Calculated properties

ScMo2O6 (P42/mnm, No. 136) / DFT (r2SCAN) / total spin moment per formula unit: 3.00 μB